Task: estimate the r2SCAN+U+rVV10 result for triclinic KTiI3 [P1].
Answer: energy above hull 23 meV/atom, density 4.05 g/cm³ and formation energy with spin-orbit coupling -1.250 eV/atom

Task: estimate the r2SCAN+rVV10 result for monoclinic La4N2TeSe2 [C2/m].
Answer: energy above hull 102 meV/atom, cohesive energy 5.80 eV/atom, density 5.66 g/cm³ and formation energy with spin-orbit coupling -1.978 eV/atom

Task: estimate the r2SCAN+rVV10 result for tetragonal CsPdPS4 [I4/mcm].
Answer: energy above hull 5 meV/atom, cohesive energy 3.75 eV/atom and density 2.99 g/cm³

Q: What does r2SCAN+U+rVV10 give for triclinic C12H24Ca2CoN6O24 [P-1]?
A: The energy above hull is 239 meV/atom and the density is 1.98 g/cm³.

Task: estimate the r2SCAN+U result for orthorhombic SrCuNi2F8 [Cmmm].
Answer: energy above hull 98 meV/atom and density 4.43 g/cm³

Q: What does DFT (r2SCAN) give for rocksalt manganese monoselenide?
A: The energy above hull is 40 meV/atom, the cohesive energy is 3.78 eV/atom and the density is 5.58 g/cm³.
As measured, it has a cohesive energy of 680 kJ/mol (heats of formation) and a density of 5.55 g/cm³ (288 K).

Task: estimate the DFT (r2SCAN) result for rhombohedral BiZnIn2O6 [R3].
Answer: energy above hull 97 meV/atom, cohesive energy 4.05 eV/atom, density 7.76 g/cm³ and formation energy with spin-orbit coupling -1.439 eV/atom

Task: estimate the DFT (r2SCAN) result for α-NaNH2 [Fddd].
Answer: energy above hull 0.0 meV/atom, cohesive energy 3.05 eV/atom and density 1.44 g/cm³
In the lab, it shows a density of 1.39 g/cm³ (orthorhombic).

Task: estimate the r2SCAN+U result for perovskite InCrO3.
Answer: energy above hull 39 meV/atom and density 6.78 g/cm³

Q: What does r2SCAN+rVV10 give for tetragonal Rb2CdSnTe4 [I-42m]?
A: The energy above hull is 0.0 meV/atom, the cohesive energy is 2.86 eV/atom, the density is 5.28 g/cm³ and the formation energy with spin-orbit coupling is -0.795 eV/atom.

Task: estimate the DFT (r2SCAN) result for hexagonal aluminium iodate [P6_3].
Answer: energy above hull 0.0 meV/atom, cohesive energy 3.40 eV/atom, density 4.95 g/cm³ and formation energy with spin-orbit coupling -0.849 eV/atom

Task: estimate the DFT (r2SCAN) result for rhombohedral ZrTa(PO4)3 [R3c].
Answer: energy above hull 0.0 meV/atom, cohesive energy 6.25 eV/atom, density 3.67 g/cm³ and formation energy with spin-orbit coupling -2.848 eV/atom

Q: What does r2SCAN+rVV10 give for monoclinic LaAg2Br5 [C2/c]?
A: The energy above hull is 78 meV/atom, the cohesive energy is 3.54 eV/atom and the density is 5.14 g/cm³.

Q: What does r2SCAN+rVV10 give for triclinic Rb2SnS3 [P-1]?
A: The energy above hull is 0.0 meV/atom, the cohesive energy is 3.51 eV/atom, the density is 3.33 g/cm³ and the formation energy with spin-orbit coupling is -1.116 eV/atom.

Task: estimate the r2SCAN+rVV10 result for monoclinic K6IBr3Cl2 [C2/m].
Answer: energy above hull 14 meV/atom, cohesive energy 3.19 eV/atom, density 2.68 g/cm³ and formation energy with spin-orbit coupling -2.017 eV/atom

Q: What does r2SCAN+rVV10 give for Ca3SbP [C2/m]?
A: The energy above hull is 57 meV/atom, the cohesive energy is 3.83 eV/atom, the density is 2.98 g/cm³ and the formation energy with spin-orbit coupling is -1.230 eV/atom.

Q: What does r2SCAN+rVV10 give for Ca2CdBiP [Cmc21]?
A: The energy above hull is 12 meV/atom, the cohesive energy is 3.31 eV/atom, the density is 5.30 g/cm³ and the formation energy with spin-orbit coupling is -0.928 eV/atom.

Task: estimate the DFT (r2SCAN) result for Pb2UO5 [C2/c].
Answer: energy above hull 17 meV/atom, cohesive energy 5.47 eV/atom, density 9.09 g/cm³ and formation energy with spin-orbit coupling -2.260 eV/atom

Task: estimate the r2SCAN+U result for NiInPuO6 [P-31c].
Answer: energy above hull 138 meV/atom and density 7.80 g/cm³

Q: What does DFT (r2SCAN) give for orthorhombic Ca3CoN3 [Cmcm]?
A: The energy above hull is 23 meV/atom, the cohesive energy is 4.45 eV/atom and the density is 3.50 g/cm³.

Q: What does r2SCAN+rVV10 give for monoclinic NaInGa2I4 [P2/m]?
A: The energy above hull is 103 meV/atom, the cohesive energy is 2.56 eV/atom, the density is 4.54 g/cm³ and the formation energy with spin-orbit coupling is -0.590 eV/atom.

Q: What does r2SCAN+rVV10 give for monoclinic Cs2OsS4 [P2_1/m]?
A: The energy above hull is 89 meV/atom, the cohesive energy is 4.01 eV/atom, the density is 4.25 g/cm³ and the formation energy with spin-orbit coupling is -0.800 eV/atom.

Task: estimate the r2SCAN+U result for monoclinic Tl2AcPuO6 [C2/m].
Answer: energy above hull 160 meV/atom and density 9.19 g/cm³

Q: What does DFT (r2SCAN) give for LaAcO2Te [I4mm]?
A: The energy above hull is 6 meV/atom, the cohesive energy is 6.37 eV/atom, the density is 7.40 g/cm³ and the formation energy with spin-orbit coupling is -3.283 eV/atom.